Calculations on PbCd$_{2}$Se$_{2}$Te [#156] with rMS-RPBEl yield a unit cell volume of 161.6 Å³, a number of atoms in the cell of 6 and a volume per atom of 26.93 Å³. Calculations on ZnIn4N4S [R3m] with PET-OMAD-S (machine-learned potential) yield a cell volume V (hexagonal axes, 30 atoms) of 485.4 Å³. With SevenNet-0 (machine-learned potential), we obtain for Mo$_{2}$CSi [#31] a unit cell volume (Z = 2) of 103.4 Å³. Calculations on SrPdAs$_{2}$O$_{6}$ [#160] with LDA yield a volume of the unit cell (hexagonal axes) of 472.2 Å³, a number of atoms in the cell of 30 and a volume per atom of 15.74 Å³. With r²SCAN, we obtain for Hf$_{2}$ZrGeO$_{8}$ [#121] a cell volume V of 261.1 Å³, a number of atoms in the cell of 24 and a volume per atom of 10.88 Å³. Calculations on copper vanadium oxide (CuVO$_{3}$) [#204] with GGA-PBEsol yield a unit cell volume (40 atoms) of 375.0 Å³. With GGA-PBE, we obtain for RbYOTe [#25] a unit-cell volume of 137.9 Å³ and a number of formula units Z of 1. With LDA, we obtain for intermetallic MnFe$_{3}$ [#123] a unit cell volume (Z = 1) of 41.45 Å³ and a volume per atom of 10.36 Å³. With PET-OMAD-S (machine-learned potential), we obtain for intermetallic Ta$_{3}$Al$_{4}$ [#139] a unit-cell volume (14 atoms) of 231.7 Å³. Calculations on zirconium titanium vanadium nitride (ZrTi$_{3}$V$_{2}$N$_{6}$) [#25] with PET-MAD-S 1.6 (machine-learned potential) yield a unit cell volume of 116.5 Å³, a number of atoms in the cell of 12 and a volume per atom of 9.704 Å³. With r2SCAN+U, we obtain for RbNaMo2O4 [R-3m] a unit cell volume (hexagonal axes, 24 atoms) of 318.0 Å³. With r2SCAN+rVV10, we obtain for potassium lutetium arsenide (K$_{3}$Lu$_{2}$As$_{3}$) [#11] a volume of the unit cell of 540.0 Å³ and a number of formula units Z of 2. With r²SCAN, we obtain for Gd2O3 [R-3m] a unit cell volume (hexagonal axes, Z = 12) of 855.0 Å³. With GGA-PBEsol, we obtain for calcium tantalum cobalt silicide (Ca$_{2}$TaCo$_{4}$Si$_{3}$) [#115] a unit-cell volume of 150.8 Å³ and a number of formula units Z of 1. With r²SCAN, we obtain for strontium titanium tantalum oxide (Sr$_{2}$TiTaO$_{6}$) [#87] a cell volume (20 atoms) of 250.4 Å³. With r2SCAN+U, we obtain for orthorhombic TlFeO(CO3) [Pca2_1, no. 29] a unit cell volume (Z = 4) of 403.5 Å³.